1. K2PuCl4F2 in P-1: r²SCAN+U mean Bader charge (K) 0.89 e, mean Bader charge (Pu) 2.48 e, mean Bader charge (Cl) -0.70 e, mean Bader charge (F) -0.73 e
2. Tl3MnSc3S8 in R-3m: DFT (r2SCAN) mean Bader charge (Tl) 0.65 e, mean Bader charge (Mn) 1.38 e, mean Bader charge (Sc) 1.87 e, mean Bader charge (S) -1.12 e